trigonal AgNiIn2 [P3m1], pressurized to 8 GPa / PBEsol (remark: doubtful: the k-mesh, or the interpolation on it, may be too coarse) / electronic density of states near the Fermi level (within about 0.2 eV): 0.473 states/eV per atom / average Fermi velocity: 5.936 10⁵ m/s
monoclinic SiP2O7 [P2_1/c] / r2SCAN / electron occupation of the 3p subshell per silicon atom: 1.0 / barycentre of the filled part of the Si 3p band referenced to the valence band edge Ev: -7.13 eV / electron occupation of the 3p subshell per phosphorus atom: 1.1 / barycentre of the filled part of the P 3p band referenced to the valence band edge Ev: -5.99 eV / electron occupation of the 2p subshell per oxygen atom: 5.1 / barycentre of the filled part of the O 2p band referenced to the valence band edge Ev: -3.24 eV
Y2WCoSi2C [Cm] / r2SCAN / occupied Si 3p band center relative to the Fermi level: -3.39 eV / electron occupation of the 2p subshell per carbon atom: 3.2 / occupied C 2p band center relative to the Fermi level: -3.94 eV
monoclinic Ca2PdAg [P2_1/m] / r2SCAN / mean Bader effective charge QB of Ca: 1.35 e / mean Bader effective charge QB of Pd: -1.57 e / mean Bader effective charge QB of Ag: -1.14 e
tetragonal ordered PbZr0.5Ti0.5O3 [P4mm] / r2SCAN / high-frequency edge of the phonon DOS: 857 cm^-1 / highest zone-center longitudinal optical phonon frequency: 808 cm^-1 / mean phonon frequency: 292 cm^-1 / Debye temperature θD from the average phonon frequency: 561 K / maximum phonon gap width Δω_max: 22 cm^-1 / zero-point vibrational energy: 54.4 meV/atom
monoclinic RbZnSnCl5 [C2/c], 119Sn Mössbauer spectroscopy / r²SCAN+rVV10 / chemical isomer shift of tin relative to SnO2 or CaSnO3: 4.37 mm/s / quadrupole splitting ΔEQ of Sn: 0.85 mm/s / Sn-site Vzz: -10.2 ×10²¹ V/m² / EFG asymmetry parameter η at the Sn site: 0.16
GeSb4S7 [P21/m], interstitial S / r²SCAN+rVV10 with HSE06 band edges (remark: further charges may be stable) / ZPL energy for electron capture by the +2 charge state: 1.04 eV / classical ΔEb for nonradiative electron capture at charge +2: 0.00 eV
rhombohedral Y3Mg2VS8 [R-3m] / r2SCAN / net magnetization: 0.00 Bohr magnetons per atom
trigonal SrAl2Ge2 [P-3m1] / r²SCAN+SOC (remark: The undoped crystal's own electrons and holes change the coefficient by 10 μV/K or more up to 10²⁰ per cm³ at 300 K, up to 10²⁰ at 600 K and up to 10²⁰ at 900 K, and the second set's often at heavier doping and lower temperature too. Those values, of which some even have their sign reversed, hang on the overlap, and on giving electrons and holes the same relaxation time. r2SCAN can close a real gap. HSE06 gives these bands no gap) / σ/τ (undoped, 300 K): 13 ×10¹⁸ per Ω m s / σ/τ (undoped, 600 K): 18 ×10¹⁸ per Ω m s / σ/τ (undoped, 900 K): 24 ×10¹⁸ per Ω m s
triclinic ordered BeSn0.5Si0.5Sb0.5As1.5 [P1] / r2SCAN / electron band mass: 0.28 mₑ
Ni3PtSi2 [P4mm] / r2SCAN / real part of the dielectric constant at a wavelength of 633 nm: 2.8 / imaginary permittivity ε″ at 633 nm: 21
hexagonal ordered Ba0.5Sr0.5Pt [P-6m2] / r2SCAN / real part of the dielectric constant at a wavelength of 633 nm: 2.3 / imaginary permittivity ε″ at 633 nm: 5.9
rhombohedral ordered Cd0.4Zn0.6S0.4Te0.6 [R3m] / PET-MAD-S 1.6 (machine-learned potential) / mean atomic volume: 27.2 Å3/atom
tetragonal YZnGa2Al [I-4m2] / r2SCAN / shear modulus of elasticity: 38.8 GPa / Young's modulus of elasticity: 101 GPa / transverse contraction ratio: 0.30 / ρ_calc: 5.80 g/cm³ / bulk modulus −V(∂P/∂V): 85.6 GPa / universal anisotropy index A^U: 0.23
Ti5SnSi2 [I4/mcm] / PBEsol / mean atomic volume: 16.2 Å3/atom
monoclinic BaV2O6 [C2/m] / r2SCAN / mean atomic volume: 13.7 Å3/atom